Calculated properties

| Formula | Space group | System | Functional | Remark | Result |
|---|---|---|---|---|---|
| tetragonal NbCo4Al3 | I4/mmm | biaxially strained by -1% in the (001) plane | PBEsol+DMFT | - | electronic heat capacity coefficient γ 35.136 mJ/(mol K²) |
| rhombohedral V6AlN | R-3 | - | PBEsol+DMFT | - | electronic heat capacity coefficient γ 26.680 mJ/(mol K²) |
| NaLi3Be2F8 | Ima2 | element: Li | a learned potential, harmonic, on a structure that the potential relaxed and DFT didn't | - | ratio of the lowest phonon gap's upper edge to its lower (1 if there is no gap) by a learned potential 1.05; zero-point energy by a learned potential 67.3 meV per atom; vibrational entropy at 298 K by a learned potential 286 J/(mol K); mean frequency of Li's vibrations by a learned potential 306 cm⁻¹; root-mean-square displacement of Li along one axis at 298 K by a learned potential 0.171 Å |
| tetragonal SrRhNiSb2 | P4/nmm | - | PBEsol+DMFT | - | electronic heat capacity coefficient γ 10.890 mJ/(mol K²) |
| tetragonal Ti2MnRh2CuGa2 | P-4m2 | - | r2SCAN | - | energy above hull 43 meV/atom; cohesive energy 4.72 eV/atom; states at Fermi level 0.31 per eV per atom; unenhanced Sommerfeld coefficient 5.84 mJ/(mol K²); density 8.63 g/cm³ |
| amorphous Ge9As5In5Se81 | - | - | r²SCAN+rVV10 | a learned potential made the glass | vibrational entropy at 300 K 5.15 k_B per atom; zero-point energy 25.5 meV/atom |
| a-SiO2-Y2O3-Al2O3 (17.2 mol% Y2O3 and 10.2 mol% Al2O3, balance SiO2) | - | - | r²SCAN+rVV10 | a learned potential made the glass | vibrational entropy at 300 K 1.89 k_B per atom; zero-point energy 91.7 meV/atom |
| orthorhombic La2Ir9Al16 | Immm | - | r2SCAN | - | energy above hull 2 meV/atom; cohesive energy 5.73 eV/atom; states at Fermi level 0.30 per eV per atom; unenhanced Sommerfeld coefficient 19.2 mJ/(mol K²); density 9.24 g/cm³; formation energy with spin-orbit coupling -0.928 eV/atom |
| ScNi3Si2 | C2/m | - | r²SCAN, quasi-harmonic to first order, at constant pressure, with the electrons' part, if any | - | heat capacity at constant pressure at 300 K by r2SCAN 135.6 J/(mol K) |
| amorphous C51H29Si15O5 at 2.197 g/cm³ | - | - | r²SCAN+rVV10 | a learned potential made the glass | vibrational entropy at 300 K 0.892 k_B per atom; zero-point energy 184 meV/atom |
| CsRb2AgF5 | Immm | - | r2SCAN | - | energy above hull 31 meV/atom; cohesive energy 3.45 eV/atom; states at Fermi level 0.64 per eV per atom; unenhanced Sommerfeld coefficient 13.50 mJ/(mol K²); density 4.55 g/cm³ |
| trigonal LiBaPO4 | P31c | - | r2SCAN | - | vibrational entropy (50 K) 14.7 J/(mol K); vibrational entropy (100 K) 44.1 J/(mol K); vibrational entropy (200 K) 97.3 J/(mol K); vibrational entropy (298 K) 140.0 J/(mol K); vibrational entropy (600 K) 236.6 J/(mol K); vibrational entropy (1000 K) 318.5 J/(mol K) |
| Ti30Cu20Ni20Nb15Zr15 amorphous alloy | - | - | r2SCAN | a learned potential made the glass | vibrational entropy at 300 K 4.10 k_B per atom; zero-point energy 30.7 meV/atom |
| orthorhombic RuWCN | Amm2 | - | PBEsol+DMFT | - | electronic heat capacity coefficient γ 4.184 mJ/(mol K²) |
| MnCrBr6 | C2/m | - | r²SCAN+U+rVV10 | - | energy above hull 85 meV/atom; states at Fermi level 0.51 per eV per atom; unenhanced Sommerfeld coefficient 9.68 mJ/(mol K²); density 4.34 g/cm³ |
| MnCu7Zn4 | P-1 | - | r2SCAN | - | energy above hull 23 meV/atom; cohesive energy 3.11 eV/atom; states at Fermi level 0.27 per eV per atom; unenhanced Sommerfeld coefficient 7.6 mJ/(mol K²); density 8.50 g/cm³ |
| trigonal Nb2CuCS2 | P3m1 | under 5 GPa pressure | PBEsol+DMFT | - | electronic heat capacity coefficient γ 3.966 mJ/(mol K²) |
| orthorhombic Ni2Zn | Pnma | - | r2SCAN | - | energy above hull 29 meV/atom; cohesive energy 3.73 eV/atom; states at Fermi level 0.53 per eV per atom; unenhanced Sommerfeld coefficient 3.78 mJ/(mol K²); density 9.06 g/cm³ |
| Ca7NiIr2O12 | R32 | - | r²SCAN+U | - | isochoric heat capacity (50 K) 64 J/(mol K); isochoric heat capacity (100 K) 202 J/(mol K); isochoric heat capacity (200 K) 374 J/(mol K); isochoric heat capacity (298 K) 451 J/(mol K); isochoric heat capacity (600 K) 519 J/(mol K); isochoric heat capacity (1000 K) 539 J/(mol K) |
| monoclinic Ca3Ag3Zn | C2/m | - | r2SCAN | - | energy above hull 9 meV/atom; cohesive energy 2.63 eV/atom; states at Fermi level 0.49 per eV per atom; unenhanced Sommerfeld coefficient 8.05 mJ/(mol K²); density 4.84 g/cm³ |
| triclinic AlCrV2O8 | P-1 | - | a learned potential, harmonic, at constant volume, without any electrons' part, on a structure that the potential relaxed and DFT didn't | - | harmonic heat capacity at 298 K by a learned potential 206 J/(mol K) |
| RuRh5Pt2 | I4/mmm | - | r2SCAN | - | energy above hull 8 meV/atom; cohesive energy 5.63 eV/atom; states at Fermi level 1.10 per eV per atom; unenhanced Sommerfeld coefficient 20.64 mJ/(mol K²); density 14.83 g/cm³; formation energy with spin-orbit coupling -0.024 eV/atom |
| CaLaNi4Si2 | P-6m2 | - | r2SCAN | - | energy above hull 10 meV/atom; cohesive energy 4.84 eV/atom; states at Fermi level 0.54 per eV per atom; unenhanced Sommerfeld coefficient 10.24 mJ/(mol K²); density 5.71 g/cm³ |
| Pd6AuSb2 | C2/m | - | r2SCAN | - | energy above hull 70 meV/atom; cohesive energy 4.00 eV/atom; states at Fermi level 0.42 per eV per atom; unenhanced Sommerfeld coefficient 9.00 mJ/(mol K²); density 11.92 g/cm³; formation energy with spin-orbit coupling -0.311 eV/atom |
| Heusler LaAg2In | - | - | r2SCAN | - | energy above hull 15 meV/atom; cohesive energy 3.42 eV/atom; states at Fermi level 0.36 per eV per atom; unenhanced Sommerfeld coefficient 3.36 mJ/(mol K²); density 8.35 g/cm³ |
| trigonal Mg3Au | P-3c1 | - | r2SCAN | - | energy above hull 0.0 meV/atom; cohesive energy 2.57 eV/atom; states at Fermi level 0.28 per eV per atom; unenhanced Sommerfeld coefficient 2.64 mJ/(mol K²); density 5.63 g/cm³; formation energy with spin-orbit coupling -0.455 eV/atom |
| Ba3Mg2Cu2Sb4 | P-3m1 | - | r²SCAN+rVV10 | - | isochoric heat capacity (50 K) 128 J/(mol K); isochoric heat capacity (100 K) 211 J/(mol K); isochoric heat capacity (200 K) 254 J/(mol K); isochoric heat capacity (298 K) 265 J/(mol K); isochoric heat capacity (600 K) 272 J/(mol K); isochoric heat capacity (1000 K) 274 J/(mol K) |
| trigonal Rb2K6Au2O | P-31m | - | r2SCAN | - | energy above hull 58 meV/atom; cohesive energy 1.87 eV/atom; states at Fermi level 0.46 per eV per atom; unenhanced Sommerfeld coefficient 12.0 mJ/(mol K²); density 2.64 g/cm³; formation energy with spin-orbit coupling -0.374 eV/atom |
| Pt5Cu2Ga | Pbam | - | r2SCAN | - | energy above hull 16 meV/atom; cohesive energy 5.20 eV/atom; states at Fermi level 0.56 per eV per atom; unenhanced Sommerfeld coefficient 10.48 mJ/(mol K²); density 17.12 g/cm³; formation energy with spin-orbit coupling -0.297 eV/atom |
| monoclinic Y2Ta4Zn3C3 | C2/c | - | r2SCAN | - | energy above hull 36 meV/atom; cohesive energy 6.17 eV/atom; states at Fermi level 0.39 per eV per atom; unenhanced Sommerfeld coefficient 11.2 mJ/(mol K²); density 10.08 g/cm³; formation energy with spin-orbit coupling -0.565 eV/atom |
| tetragonal Ti3N5 | P4/nmm | - | r²SCAN, harmonic, at constant volume | - | harmonic heat capacity at 298 K by r2SCAN 146.4 J/(mol K) |
| Rb2LiGaF6 | R-3m | - | r2SCAN | - | vibrational entropy (50 K) 27 J/(mol K); vibrational entropy (100 K) 88 J/(mol K); vibrational entropy (200 K) 196 J/(mol K); vibrational entropy (298 K) 278 J/(mol K); vibrational entropy (600 K) 440 J/(mol K); vibrational entropy (1000 K) 564 J/(mol K) |